Computed values

* C14H15NO2S (P-1): r2SCAN+rVV10 m_e* 8.60 m_0
* TiPd4 (I4/m), (001) face, d_slab = 7.7 Å: DFT-PBEsol DOS within ~0.2 eV of E_F 0.748 states/eV per atom
* ordered Al0.5Ga1.5Se2Te0.5S0.5 (Pm): DFT-PBEsol formation enthalpy -0.58 eV per atom
* TlInF2 (P4mm): r2SCAN+rVV10 5p orbital population per In atom (occupied states) 0.8, normalized first moment of the occupied In 5p projected density of states about the VBM -4.69 eV, 2p orbital population per F atom (occupied states) 5.6, normalized first moment of the occupied F 2p projected density of states about the VBM -5.57 eV
* V2CrPt8 (C2/m): DFT-r2SCAN formation enthalpy -0.45 eV per atom
* CoIrAs6 (C2/m): DFT-r2SCAN DOS at the Fermi level 0.002 per eV per atom
* Mn2FeOs (P4/mmm): DFT-r2SCAN K_0 155 GPa
* K2Ag4Se3 (C2/m): DFT-HSE06 computed smallest valence-to-conduction band separation at the same k-point 0.64 eV, computed E_gap with SO coupling 0.62 eV, computed smallest same-k valence-to-conduction gap with SOC 0.62 eV
* cubic GaN (110)/orthorhombic YFeO3 (001) junction: r2SCAN+rVV10 with HSE06 band edges VBM of GaN relative to YFeO3 0.75 eV, CBM of GaN relative to YFeO3 0.13 eV
* Ti4RhPd3 (P4/mmm): DFT-r2SCAN K_0 173 GPa
* Pt3Ag2Au3B (P-62m): DFT-r2SCAN net magnetic moment μ 0.00 Bohr magnetons per atom
* Rb2MgHg3F12 (R-3m): DFT-HSE06 computed band gap 0.00 eV